First-principles data

Compound	Symmetry	Functional	Result
Na5Co7F24	P-1	r²SCAN+U	cell volume 443.5 Å³; number of formula units Z 1
GST-225 (Ge2Sb2Te5)	Cm	PET-MAD-S 1.6 (machine-learned potential)	cell volume (18 atoms) 573.7 Å³; volume per atom 31.87 Å³
Tb2Os2Al	Immm	r2SCAN	cell volume (Z = 2) 205.7 Å³; volume per atom 20.57 Å³
C10H8Cl4CuN2	P-1	r²SCAN+rVV10	cell volume (50 atoms) 622.0 Å³
Sc2Zn	Pnma	PET-OMAD-S (machine-learned potential)	cell volume (12 atoms) 238.7 Å³
rock salt potassium iodide	-	r²SCAN+rVV10	cell volume 343.8 Å³; number of formula units Z 4
BaIrRhO6	P312	LDA	cell volume 128.0 Å³; number of formula units Z 1
orthorhombic germanium(II) sulfide	-	HSE06	cell volume 175.1 Å³; number of atoms in the cell 8; volume per atom 21.89 Å³